HSE06 gives ZnNi2Sc3 (P4/mmm) a unit cell volume (Z = 1) of 100.4 Å³.
PET-OMat-S (machine-learned potential) predicts that NiCoCaGe2 (I-4m2) has a unit cell volume of 165.5 Å³ and a number of formula units Z of 2.
PET-OMat-S (machine-learned potential) predicts that CuPt4 (R-3m) has a unit cell volume (hexagonal axes, 15 atoms) of 224.1 Å³ and a volume per atom of 14.94 Å³.
r2SCAN+rVV10 predicts that AuPdSb (P4/nmm) has a unit cell volume (Z = 2) of 124.4 Å³.
PBEsol gives PtYSiGe (Cmcm) a unit cell volume (16 atoms) of 295.2 Å³.
r²SCAN predicts that GeIrS (P21) has a unit cell volume (12 atoms) of 199.0 Å³.
PBEsol predicts that Zn3GaPAs2 (P-6m2) has a unit cell volume of 136.9 Å³ and a number of atoms in the cell of 7.
PBEsol predicts that La4AgAuCu2Se8 (P2) has a unit cell volume of 374.6 Å³ and a number of atoms in the cell of 16.
r²SCAN predicts that LaP3N6 (Pa-3) has a unit cell volume of 1024 Å³, a number of formula units Z of 8 and a volume per atom of 12.80 Å³.
r²SCAN gives BaFe12O19 (P63/mmc) a unit cell volume (64 atoms) of 689.3 Å³ and a volume per atom of 10.77 Å³.
r2SCANh gives Pb2TeF2 (I4/mmm) a unit cell volume of 226.0 Å³, a number of atoms in the cell of 10 and a volume per atom of 22.60 Å³.
WC predicts that hafnium(IV) silicate (HfSiO4) (P-6m2) has a unit cell volume of 279.7 Å³ and a number of formula units Z of 2.
PBEsol predicts that TiCu4Al3 (P4/mmm) has a unit cell volume (Z = 1) of 104.8 Å³ and a volume per atom of 13.10 Å³.
HSE06 gives CaPdSb (P63/mmc) a unit cell volume (6 atoms) of 151.0 Å³.
PBEsol predicts that trizirconium tetranitride (Zr3N4) (I-43d) has a unit cell volume (28 atoms) of 436.7 Å³.
PBEsol predicts that AuCs4I2Cl (P-1) has a unit cell volume (Z = 2) of 798.1 Å³.
MACE-MPA-0 (machine-learned potential) gives AlMn2Sb (P21) a unit cell volume (8 atoms) of 121.5 Å³.
r²SCAN predicts that Ir8CuO18 (P2/m) has a unit cell volume of 310.8 Å³ and a number of atoms in the cell of 27.
SevenNet-l3i5 (machine-learned potential) gives AlGa4P4Sb (Cm) a unit cell volume (20 atoms) of 448.0 Å³.
PBE gives ScCdInO4 (Imma) a unit cell volume of 391.7 Å³ and a number of formula units Z of 4.
MACE-MPA-0 (machine-learned potential) predicts that niobium(IV) oxide (NbO2) (C2/m) has a unit cell volume of 337.1 Å³, a number of formula units Z of 8 and a volume per atom of 14.04 Å³.
MACE-MPA-0 (machine-learned potential) gives RbK3SeS4 (R3m) a unit cell volume (hexagonal axes, 27 atoms) of 890.6 Å³.
r2SCAN+rVV10 gives In2SeS2 (Cm) a unit cell volume of 236.4 Å³ and a number of formula units Z of 2.
HSE06 predicts that IrSbS (Pca21) has a unit cell volume (12 atoms) of 220.2 Å³ and a volume per atom of 18.35 Å³.